DFT results

| formula | symmetry | functional | result |
|---|---|---|---|
| silver vanadium trioxide | C2/c, monoclinic | DFT-r2SCAN | volume of the conventional unit cell 603.6 Å³; number of atoms in the cell 40 |
| Ge3Si3N8 | Pm, monoclinic | DFT-PBE | volume of the conventional unit cell 162.9 Å³; number of formula units Z 1; volume per atom 11.64 Å³ |
| Ta5Pt3 | Cmmm | DFT-PBEsol | volume of the conventional unit cell 263.3 Å³; number of atoms in the cell 16 |
| PtRh2O4 | P2/m | DFT-r2SCAN | volume of the conventional unit cell (Z = 2) 164.2 Å³ |
| Hf2Y3N5 | P63/mmc, hexagonal | DFT-r2SCAN | volume of the conventional unit cell 267.8 Å³; number of formula units Z 2 |
| WGeSi | I4mm, tetragonal | revPBE | volume of the conventional unit cell (6 atoms) 88.23 Å³ |
| Pb2MgSSe2 | Imm2, orthorhombic | DFT-r2SCAN | volume of the conventional unit cell (12 atoms) 307.3 Å³ |
| NiSi2 | Fm-3m | DFT-PBE | volume of the conventional unit cell (12 atoms) 163.4 Å³ |